Q: What does r²SCAN+rVV10 give for orthorhombic Tb(SO<sub>3</sub>)Cl (space group Pnma, orthorhombic)?
A: The energy of formation is -2.44 eV/atom.

Q: What does r²SCAN+U give for orthorhombic RbNpSbO<sub>6</sub> (space group Imma, orthorhombic)?
A: The net moment is 0.00 μB/atom.

Task: estimate the DFT (r2SCAN) result for VSi2 on ZnS(001).
Answer: interface energy 1.57 J/m²

Task: estimate the r²SCAN+rVV10 result for SiO<sub>2</sub>–PbO glass (43.1 mol% SiO<sub>2</sub>, 56.9 mol% PbO) (remark: a learned potential made the glass).
Answer: density 6.21 g/cm³

Q: What does DFT (r2SCAN) give for triclinic Hf<sub>2</sub>SiO<sub>6</sub> (space group P-1, triclinic)?
A: The volume is 11.1 Å³/atom.

Task: estimate the LDA (VWN) result for cubic MgZrCuAg (space group F-43m, cubic) (cell parameters taken from MgZrAuAg).
Answer: density of states within about 0.2 eV of the Fermi level 0.551 states/eV per atom and mean Fermi velocity 4.384 10⁵ m/s

Q: What does r²SCAN+DMFT at 600 K give for monoclinic MnAg<sub>2</sub>Au<sub>2</sub> (space group C2/m, monoclinic) (double counting: following, bands: r2scan, kelvin: 600)?
A: The magnetic ions' share of the states at the poorer edge of the gap by DMFT, taken as 0 if there is no gap or a wide band sets it is 0.00 %.

Task: estimate the DFT (r2SCAN) result for tetragonal Ba<sub>2</sub>MgPd<sub>3</sub>As<sub>4</sub> (space group P-4m2, tetragonal).
Answer: colour CIELAB (L*) 59, colour CIELAB (a*) 14, colour CIELAB (b*) -3 and colour CIELAB (C*) 15

Task: estimate the DFT (r2SCAN) result for HfMoZn4 (space group F-43m).
Answer: shear modulus 93.3 GPa, Young's modulus 232 GPa, Poisson ratio 0.25, density 10.1 g/cm³, hydrostatic bulk modulus 153 GPa and universal anisotropy index 0.00

Task: estimate the DFT (r2SCAN) result for monoclinic Sc<sub>2</sub>Zr<sub>3</sub>WN<sub>6</sub> (space group C2/m, monoclinic).
Answer: net moment 0.00 μB/atom

Task: estimate the r²SCAN+rVV10 result for orthorhombic BaPtBi<sub>3</sub> (space group Pmn2<sub>1</sub>, orthorhombic).
Answer: elastic constant (C44) 19.6 GPa, elastic constant (C55) 9.8 GPa and elastic constant (C66) 9.8 GPa

Q: What does hybrid DFT (HSE06) give for orthorhombic Co<sub>2</sub>Pt<sub>2</sub>NiAl<sub>5</sub> (space group Amm2, orthorhombic) (uniaxially strained by +1.2% along [010]) (remark: doubtful)?
A: The largest spin moment on one atom is 1.350 μB.